RhPd2 in Immm / r²SCAN / Rh 4d PDOS at E_F (states/eV/Rh atom) 0.95 / Pd 4d PDOS at E_F (states/eV/Pd atom) 0.47
Hf₃In₃Al₂ in No. 189 / r²SCAN / Hf 5d PDOS at E_F (states/eV/Hf atom) 0.87 / In 5s PDOS at E_F (states/eV/In atom) 0.019 / In 5p PDOS at E_F (states/eV/In atom) 0.13 / Al 3p PDOS at E_F (states/eV/Al atom) 0.14
YSc₅Zn₄ in No. 123 / r²SCAN / Y 4d PDOS at E_F (states/eV/Y atom) 1.43 / Sc 3d PDOS at E_F (states/eV/Sc atom) 1.16 / Zn 3d PDOS at E_F (states/eV/Zn atom) 0.019
La2Rh6Sb in C2/m / r²SCAN / La 5d PDOS at E_F (states/eV/La atom) 0.25 / La 4f PDOS at E_F (states/eV/La atom) 0.055 / Rh 4d PDOS at E_F (states/eV/Rh atom) 1.12 / Sb 5s PDOS at E_F (states/eV/Sb atom) 0.032 / Sb 5p PDOS at E_F (states/eV/Sb atom) 0.19